Simulation summary

r2SCAN run on (201)-oriented NiRe surface (space group No. 123) finished: E_surf = 2.83 J m-2
r2SCAN run on (0001)-oriented Mn12Ge5 surface (space group No. 155) finished: E_surf = 1.47 J m-2
r2SCAN run on (120)-oriented Nb5Sb4 surface (space group No. 87) finished: E_surf = 0.95 J m-2
r²SCAN+rVV10 run on (100)-oriented Zn2HgTe2Se surface (space group No. 36) finished: E_surf = 0.37 J m-2